First-principles data

r2SCAN+rVV10 run on F-43m BN(110) on Fm-3m TiN(100) (remark: carriers leaked into the film; this method missed its lab check) finished: clamped-ion relative permittivity of the film in the thickness direction = 4.48
r2SCAN+rVV10 run on SiO2(100) [I-42d]/Fe(110) interface (remark: this method missed its lab check) finished: clamped-ion relative permittivity of the film in the thickness direction = 2.20